{"formula": "Pt2 S3 Se3 Sn1", "sg": "P3m1", "xc": "rVV10", "volume of the unit cell [Å³]": 197.5, "number of atoms in the cell": 9, "volume per atom [Å³]": 21.94}
{"formula": "Ga4 S5 Se3", "sg": "P1", "xc": "DFT (PBEsol)", "volume of the unit cell [Å³]": 269.5, "number of formula units Z": 1}
{"formula": "Ag2 In1 Mg1", "sg": "Fm-3m", "xc": "PBEsol+D3(BJ)", "volume of the unit cell [Å³]": 278.2, "number of formula units Z": 4}
{"formula": "Br1 Ca4 I1 N2", "sg": "R-3m", "xc": "PET-MAD-S 1.6 (machine-learned potential)", "volume of the unit cell (hexagonal axes) [Å³]": 517.6, "number of formula units Z": 3, "volume per atom [Å³]": 21.57}
{"formula": "Fe1 Hf3 Sn2 Zr3", "sg": "P-62m", "xc": "hybrid DFT (HSE06)", "volume of the unit cell [Å³]": 188.7, "number of formula units Z": 1}
{"formula": "Al1 H1 V3", "sg": "Pm-3m", "xc": "r2SCAN+rVV10", "volume of the unit cell (Z = 1) [Å³]": 56.25}
{"formula": "Ga1 Mg2 P2 Rh5", "sg": "P4/mbm", "xc": "DFT (r2SCAN)", "volume of the unit cell [Å³]": 287.6, "number of atoms in the cell": 20}
{"formula": "Ga3 K1 Li1 Pt3 Zn2", "sg": "P4/nmm", "xc": "r2SCAN+rVV10", "volume of the unit cell (20 atoms) [Å³]": 357.0}
{"formula": "Al4 C2 Ge1", "sg": "Cmcm", "xc": "DFT (r2SCAN)", "volume of the unit cell [Å³]": 459.2, "number of atoms in the cell": 28}
{"formula": "Cu4 Fe5 O9", "sg": "Pm", "xc": "r2SCAN+U", "volume of the unit cell (36 atoms) [Å³]": 408.6}
{"formula": "Au2 Hg1 Zn1 Zr4", "sg": "Cmmm", "xc": "DFT (PBEsol)", "volume of the unit cell [Å³]": 304.5, "number of atoms in the cell": 16, "volume per atom [Å³]": 19.03}
{"formula": "UAuSn", "sg": "P63/mmc", "xc": "DFT (r2SCAN)", "volume of the unit cell [Å³]": 147.5, "number of formula units Z": 2, "volume per atom [Å³]": 24.59}